Simulation summary

hexagonal Li3P in P63/mmc was studied in r²SCAN+rVV10, where its total magnetic moment equals 0.00 μB/formula unit.
Within r2SCAN meta-GGA, tetragonal Cr₆PdGa₄ in I4/mmm is found to have a net moment per formula unit of 0.00 μB.
trigonal InGeAsO₆ in P312 was studied in r²SCAN+rVV10, where its net moment per formula unit equals 0.00 μB.
Within r²SCAN+rVV10, triclinic Hg₄BClF₃ in P1 is found to have a total spin moment of 0.00 μB per formula unit.
Within r2SCAN meta-GGA, tetragonal Sc₃Al in P4/mmm is found to have a total spin moment of 0.00 μB per formula unit.
Within revTPSS, orthorhombic Ag₄Au₃ in Immm is found to have a net magnetic moment of 0.00 μB per formula unit.
Within r2SCAN meta-GGA, tetragonal Ca₃HoPd₄ in P4/mmm (remark: 4f moments left out) is found to have a magnetic moment per formula unit of 0.00 μB.
Within r2SCAN meta-GGA, orthorhombic La₂Zn₂BN₃ in Pmma is found to have a net moment per formula unit of 0.00 μB.